Computed values

When tetragonal Pd5GaI2 (I4/mmm, tetragonal) is calculated with DFT (r2SCAN), the unit cell volume is 341.4 Å³ and the number of formula units Z is 2.
When orthorhombic LiLa2Rh2 (Immm, orthorhombic) is calculated with DFT (r2SCAN), the conventional cell volume (Z = 2) is 217.3 Å³ and the volume per atom is 21.73 Å³.
We ran r2SCAN+rVV10 on triclinic Mg11Zn(NO3)2(OH)14F8 (P1, triclinic) and found that its unit cell volume (56 atoms) is 530.9 Å³.
We ran PET-OMat-S (machine-learned potential) on cubic Tl3NbSe4 (I-43m, cubic) and found that its conventional cell volume (16 atoms) is 522.4 Å³.
When monoclinic Zn2Sn2As3P (C2, monoclinic) is calculated with r2SCAN+rVV10, the volume of the conventional unit cell is 388.3 Å³ and the number of formula units Z is 2.
When ThCr2Si2-type BaPd2As2 (I4/mmm, tetragonal) is calculated with PET-OMAD-S (machine-learned potential), the volume of the conventional unit cell (10 atoms) is 206.4 Å³.
We ran DFT-PBEsol on CrVO4-type InVO4 and found that its unit cell volume (Z = 4) is 326.4 Å³ and its volume per atom is 13.60 Å³.
When PdCd (P4/mmm) is calculated with DFT (r2SCAN), the unit cell volume is 33.80 Å³ and the number of atoms in the cell is 2.
When trigonal CaTi2N3 (P-3m1, trigonal) is calculated with revTPSS, the volume of the conventional unit cell (6 atoms) is 64.56 Å³.
When In3AlAs3Sb (R3m) is calculated with DFT (LDA), the cell volume V (hexagonal axes) is 666.1 Å³, the number of formula units Z is 3 and the volume per atom is 27.75 Å³.
We ran r2SCAN+rVV10 on tetragonal Mg4Sn11Te16 (P4/mmm, tetragonal) and found that its unit cell volume is 951.1 Å³, its number of formula units Z is 1 and its volume per atom is 30.68 Å³.
When orthorhombic La2YMg (Pmmm, orthorhombic) is calculated with rev-vdW-DF2, the volume of the unit cell (4 atoms) is 128.0 Å³.
When monoclinic HfGeSiO6 (P2, monoclinic) is calculated with SevenNet-l3i5 (machine-learned potential), the volume of the unit cell (9 atoms) is 165.0 Å³.
When orthorhombic FeCoNi2 (Pmmm, orthorhombic) is calculated with SevenNet-0 (machine-learned potential) (remark: not the ground state), the cell volume (4 atoms) is 43.95 Å³.
When NaMn2Mo2O10H3 (C2/m) is calculated with r2SCAN+U, the unit-cell volume is 427.0 Å³ and the number of formula units Z is 2.
We ran DFT-PBEsol on orthorhombic Pb3SnS4 (Cmmm, orthorhombic) and found that its unit-cell volume (Z = 2) is 402.9 Å³.
When Al3PAs2 (Imm2) is calculated with PET-OMat-S (machine-learned potential), the conventional cell volume is 271.2 Å³ and the number of atoms in the cell is 12.
When cubic Ni4SnSiO8 (F-43m, cubic) is calculated with DFT (r2SCAN), the volume of the conventional unit cell (56 atoms) is 571.7 Å³.
We ran DFT (LDA) on orthorhombic TlPbI3 (Cmcm, orthorhombic) and found that its unit-cell volume is 761.4 Å³, its number of atoms in the cell is 20 and its volume per atom is 38.07 Å³.
We ran DFT (LDA) on rhombohedral Mg2ZrGeO6 (R3, rhombohedral) and found that its volume of the conventional unit cell (hexagonal axes) is 307.6 Å³ and its number of atoms in the cell is 30.
We ran DFT-PBEsol on tetragonal Sr2LaO3F (P4/nmm, tetragonal) and found that its volume of the unit cell (14 atoms) is 264.3 Å³ and its volume per atom is 18.88 Å³.
We ran PET-OMat-S (machine-learned potential) on orthorhombic Ti6HfNb2In3 (Cmmm, orthorhombic) and found that its volume of the conventional unit cell (Z = 2) is 454.7 Å³.
We ran r2SCAN+rVV10 on cubic IrNi3 (Pm-3m, cubic) and found that its volume of the conventional unit cell is 45.29 Å³ and its number of atoms in the cell is 4.
We ran PBE+D3(BJ) on trigonal TiSn2S6 (P-3m1, trigonal) and found that its unit cell volume is 189.7 Å³, its number of formula units Z is 1 and its volume per atom is 21.08 Å³.